{"compound": "CaMgS2", "space_group": "R-3m, No. 166", "system": "p-type conduction", "method": "HSE06 + spin-orbit coupling", "(PF/τ)_max (300 K) [×10¹⁰ W/(m K² s)]": 9.5, "(PF/τ)_max (600 K) [×10¹⁰ W/(m K² s)]": 29, "(PF/τ)_max (900 K) [×10¹⁰ W/(m K² s)]": 51}